DFT results

Na3Ag3ZnCl8 (space group #166) was studied in DFT-r2SCAN, where its volume per atom equals 23 A^3/atom.
UHBr2 (space group R3m) was studied in r²SCAN+rVV10, where its volume per atom equals 24 A^3/atom.